Simulation summary

| compound | space group | case | theory | result |
|---|---|---|---|---|
| Li5TlO4 | P4_2/nmc, No. 137 | N substituting for O (NO), site 8g at 0.25 0.64 0.02 | HSE06 | (+/0) CTL above the VBM 1.35 eV; (+/0) CTL below the CBM 1.95 eV; (0/−) CTL above the VBM 2.57 eV; (0/−) CTL below the CBM 0.73 eV |
| Sr5Mo2N7 | P-1, No. 2 | - | r²SCAN | hole Fröhlich coupling constant 5.35; binding energy E_pol of a hole polaron 246 meV; average LO phonon energy 42 meV |